First-principles data

With r²SCAN+rVV10, we obtain for SrHfO3(010) on a RuAl(100) substrate (remark: an idealized interface; this method failed its lab check) a relaxed-ion interfacial 1/C of 0.0 m²/F and an EOT increase with ions allowed to relax of 0.0 angstrom. With r²SCAN+rVV10, we obtain for zinc-blende BN(110) on a NiAl(110) substrate (remark: an idealized interface; this method failed its lab check) a relaxed-ion interfacial 1/C of -2.2 m²/F and an EOT increase with ions allowed to relax of -0.8 angstrom.